{"formula": "Cs3Bi2", "sg": "C2/c", "xc": "r2SCAN+rVV10", "percent change in lattice parameter a per 1% change in volume": 0.36, "Δb/b (%) per 1% ΔV/V": 0.36, "percent c-axis strain at 1% volumetric strain": 0.32}
{"formula": "Hf5B6", "sg": "Cmmm", "xc": "r²SCAN", "CIELAB lightness L*": 71, "colour parameter a*": 0.00, "b*": 4, "CIELAB chroma C*": 4}
{"formula": "C7H9CuNO7P2", "sg": "P-1, no. 2", "xc": "r2SCAN+rVV10", "elastic stiffness constant C45 [GPa]": 0.3, "elastic stiffness constant C46 [GPa]": -3.8, "elastic stiffness constant C56 [GPa]": 5.4}
{"formula": "beta-Ga2O3", "sg": "C2/m, no. 12", "case": "zirconium-zirconium pair (ZrGa–ZrGa)", "xc": "HSE06", "remark": "shallow levels aren't counted", "only stable charge state [e]": 2}
{"formula": "SrCa4S5", "sg": "C2/m", "case": "at 300 K", "xc": "r²SCAN", "frequency ω at which the normalized cumulative κL of 100 nm grains reaches 50% [cm^-1]": 113, "frequency ω at which the normalized cumulative κL of 100 nm grains reaches 90% [cm^-1]": 207}
{"formula": "RbNa2GeF8", "sg": "P2/m", "xc": "r²SCAN", "⟨V_Bader⟩(Rb) [Å³]": 25.2, "⟨V_Bader⟩(Na) [Å³]": 8.7, "⟨V_Bader⟩(Ge) [Å³]": 5.4, "⟨V_Bader⟩(F) [Å³]": 15.9}
{"formula": "Mo2Ta", "sg": "P-3m1, no. 164", "xc": "r²SCAN", "avg. Bader charge (Ta) [e]": 0.59, "avg. Bader charge (Mo) [e]": -0.29}
{"formula": "Ga4Zn3PdSr2", "sg": "P-4m2, no. 115", "xc": "r²SCAN", "ρλ along the worst axis [×10⁻¹⁶ Ω m²]": 26.6}
{"formula": "BePbTl2Cl6", "sg": "R3, no. 146", "xc": "HSE06", "calculated E_gap [eV]": 4.75}
{"formula": "MnCrWNb", "sg": "F-43m, no. 216", "xc": "r²SCAN", "density of states at the Fermi level with spin-orbit coupling [per eV per atom]": 0.34, "atomisation energy per atom including spin-orbit effects [eV atom⁻¹]": 5.05}
{"formula": "Mn2YCaO6", "sg": "Pmn2_1, no. 31", "xc": "r2SCAN+U", "remark": "metallic, and in good metals electrons carry most of the heat", "B/G ratio": 2.41, "longitudinal wave velocity [km/s]": 7.52, "shear sound velocity [km/s]": 3.89, "average acoustic velocity [km/s]": 4.35, "TD [K]": 586, "κL,min [W m⁻¹ K⁻¹]": 1.7}
{"formula": "Hf2CrNa2S6", "sg": "C2/m, no. 12", "xc": "r²SCAN", "electron effective mass me* along the b direction [m_e]": 0.82, "electron effective mass perpendicular to the bc plane [m_e]": 1.3, "electron effective mass along c [m_e]": 4.3}
{"formula": "IrVTi2", "sg": "Ama2, no. 40", "case": "(0 1 1) face, terminated by Ti over TiVIr", "xc": "r²SCAN", "work function Φ [eV]": 3.49}
{"formula": "Ti4MnSe8", "sg": "F-43m, no. 216", "xc": "r²SCAN", "DOS at the Fermi level [per eV per atom]": 0.48}
{"formula": "AcO4N", "sg": "Pmmn, no. 59", "xc": "r2SCAN shifted to the HSE06 gap", "RI (long-wavelength limit)": 1.84, "high-frequency relative permittivity": 3.40, "real part of the complex refractive index at 589 nm": 1.88, "long-wavelength birefringence": 0.193, "double refraction for 589 nm light": 0.213, "Abbe number Vd": 31}
{"formula": "amorphous Al68Ba32 oxide", "xc": "r2SCAN+rVV10", "remark": "a learned potential made the glass", "κ_min (Cahill-Pohl, 300 K) [W m⁻¹ K⁻¹]": 0.84, "high-temperature minimum thermal conductivity (Cahill model) [W m⁻¹ K⁻¹]": 0.92, "speed of sound (longitudinal) [km/s]": 4.88, "shear sound velocity [km/s]": 2.63}